Calculations on ZnBeCd3SeTe4 (#21) with PET-OMat-S (machine-learned potential) yield a unit cell volume (40 atoms) of 1226 Å³.

With DFT-r2SCAN, we obtain for PdRh (#156) a unit cell volume of 57.34 Å³ and a number of atoms in the cell of 4.

Calculations on GdPd2Ga (Pnma) with DFT-r2SCAN yield a unit cell volume (Z = 4) of 295.7 Å³.

Calculations on DyFeSi (P4/nmm) with DFT-r2SCAN yield a volume of the conventional unit cell (6 atoms) of 108.0 Å³ and a volume per atom of 18.00 Å³.

Calculations on FeSi-type RuSi with DFT-PBEsol yield a unit cell volume (Z = 4) of 103.0 Å³.

With DFT-r2SCAN, we obtain for Al2GaIn3N6 (#8) a cell volume V (24 atoms) of 311.8 Å³.

Calculations on PbSn5Te6 (#162) with DFT-HSE06 yield a unit cell volume (Z = 1) of 397.9 Å³ and a volume per atom of 33.16 Å³.

Calculations on HfZnMgO4 (#74) with DFT-PBEsol yield a volume of the conventional unit cell (Z = 4) of 324.3 Å³.

With GFN1-xTB (tight binding), we obtain for SnSiGe2 (#160) a unit cell volume (hexagonal axes) of 304.2 Å³ and a number of formula units Z of 3.

Calculations on ordered Ge0.3Si0.7 (#160) with DFT-HSE06 yield a volume of the unit cell (hexagonal axes) of 626.0 Å³ and a number of atoms in the cell of 30.

With r2SCAN+rVV10, we obtain for LiWO3(OH)·H2O (#1) a unit cell volume (20 atoms) of 188.4 Å³.

With DFT-PBE, we obtain for antiperovskite Fe3RhN (Pm-3m) a unit cell volume (5 atoms) of 56.50 Å³.

With DFT-r2SCAN, we obtain for Ga8Pt8Ta7Hf (#216) a unit-cell volume of 1760 Å³ and a number of formula units Z of 4.

With DFT-PBEsol, we obtain for La2Ni7 (R-3m) a volume of the conventional unit cell (hexagonal axes) of 771.6 Å³, a number of formula units Z of 6 and a volume per atom of 14.29 Å³.

Calculations on ordered Y4Sn0.5Ge2.5 (#82) with DFT-r2SCAN yield a volume of the conventional unit cell of 711.8 Å³, a number of atoms in the cell of 28 and a volume per atom of 25.42 Å³.

With DFT-HSE06, we obtain for FeCrB4 (#191) (remark: doubtful: it relaxed to a cell whose proportions differ from the given one's by over 8%) a unit cell volume of 97.32 Å³, a number of formula units Z of 2 and a volume per atom of 8.110 Å³.